| compound | symmetry | functional | remark | result |
|---|---|---|---|---|
| MgCuSn<sub>2</sub>As<sub>4</sub> | I-4, #82 | r2SCAN+rVV10 | - | unit-cell volume 407.0 Å³; number of formula units Z 2 |
| chalcopyrite AgGaS<sub>2</sub> | I-42d, #122 | N12 | - | unit-cell volume 336.4 Å³; number of formula units Z 4 |
| Pb<sub>4</sub>SnS<sub>3</sub>Se<sub>2</sub> | Imm2, #44 | r2SCAN+SOC | - | unit-cell volume 551.6 Å³; number of atoms in the cell 20 |
| Na<sub>2</sub>FeS<sub>3</sub> | P2<sub>1</sub>, #4 | r²SCAN | - | unit-cell volume 260.9 Å³; number of atoms in the cell 12 |
| KN<sub>3</sub> | P2/m, #10 | r²SCAN | - | unit-cell volume (Z = 1) 67.92 Å³ |
| V<sub>3</sub>Cu<sub>2</sub> | I4/mmm, #139 | r²SCAN | - | unit-cell volume 127.8 Å³; number of atoms in the cell 10 |
| Ti<sub>8</sub>Co<sub>6</sub>PdPt | P2/m, #10 | GGA-PBEsol | doubtful | unit-cell volume 214.4 Å³; number of formula units Z 1; volume per atom 13.40 Å³ |
| CoZnSn | Amm2, #38 | GGA-PBEsol | - | unit-cell volume 196.5 Å³; number of formula units Z 4 |
| HfNbCN | P-6m2, #187 | LDA | - | unit-cell volume (Z = 1) 52.42 Å³ |
| TlMnTe<sub>2</sub> | C2/m, #12 | r²SCAN | - | unit-cell volume 534.1 Å³; number of formula units Z 4; volume per atom 33.38 Å³ |
| VZrC<sub>2</sub> | P-6m2, #187 | r²SCAN | - | unit-cell volume 52.02 Å³; number of formula units Z 1 |
| Mg<sub>7</sub>Ga<sub>8</sub>SnSe<sub>12</sub>S<sub>8</sub> | Pc, #7 | HSE06+D3 | - | unit-cell volume (Z = 2) 1554 Å³; volume per atom 21.58 Å³ |
| Si<sub>2</sub>GeC | P-4m2, #115 | GGA-PBE | - | unit-cell volume (4 atoms) 61.60 Å³ |
| Ni<sub>3</sub>Tl<sub>2</sub>S<sub>2</sub> | R-3m, #166 | r²SCAN | - | unit-cell volume (hexagonal axes) 361.8 Å³; number of atoms in the cell 21 |
| trigonal GaVC₂ | P3m1 | PET-OMAD-S (machine-learned potential) | - | unit-cell volume (8 atoms) 93.24 Å³ |
| GdCoC<sub>2</sub> | Amm2, #38 | r²SCAN | - | unit-cell volume 97.92 Å³; number of formula units Z 2 |
| Pd<sub>8</sub>GaSb<sub>2</sub> | C2/m, #12 | r²SCAN | - | unit-cell volume (Z = 2) 359.5 Å³ |
| V<sub>2</sub>WB<sub>6</sub> | R-3m, #166 | AM05 | - | unit-cell volume (hexagonal axes, 27 atoms) 216.3 Å³ |
| Mg5ZnO6 | P-4m2 | r²SCAN | - | unit-cell volume 172.9 Å³; number of atoms in the cell 12 |
| Zr<sub>2</sub>S | Cmcm, #63 | PET-OMAD-S (machine-learned potential) | - | unit-cell volume 236.3 Å³; number of atoms in the cell 12; volume per atom 19.69 Å³ |
| Cu<sub>3</sub>Sn | Pmmn, #59 | GGA-PBEsol | - | unit-cell volume (8 atoms) 112.3 Å³; volume per atom 14.03 Å³ |
| MoP | P-6m2 | LDA | - | unit-cell volume (2 atoms) 27.85 Å³ |
| ZrPdGa | Cm, #8 | r²SCAN | - | unit-cell volume (6 atoms) 102.4 Å³; volume per atom 17.07 Å³ |
| Bi4Te2Se | P-3m1 | r2SCAN+D4 | - | unit-cell volume (7 atoms) 271.8 Å³ |
| TiSi<sub>3</sub>C<sub>4</sub> | P-4m2, #115 | GGA-PBEsol | - | unit-cell volume (Z = 1) 87.75 Å³ |
| SnSi4CGe4 | I-4m2 | GGA-PBEsol | - | unit-cell volume (20 atoms) 396.2 Å³; volume per atom 19.81 Å³ |
| Na2GeN2 | C2/c | r2SCAN+rVV10 | - | unit-cell volume (Z = 4) 272.0 Å³ |
| MgCdO<sub>2</sub> | Pmmn, #59 | GGA-PBEsol | - | unit-cell volume 89.82 Å³; number of formula units Z 2 |
| HgCuSTe | P-4m2, #115 | GGA-PBE | - | unit-cell volume (8 atoms) 206.4 Å³ |
| WSbO<sub>5</sub> | P-1, #2 | r2SCAN+rVV10 | - | unit-cell volume (Z = 8) 695.0 Å³; volume per atom 12.41 Å³ |
| SnGe<sub>2</sub>STe<sub>2</sub> | Cm, #8 | PET-OMat-S (machine-learned potential) | - | unit-cell volume 332.9 Å³; number of formula units Z 2 |
| tetragonal Mo<sub>5</sub>Si<sub>3</sub> | - | BEEF-vdW | - | unit-cell volume 461.4 Å³; number of formula units Z 4 |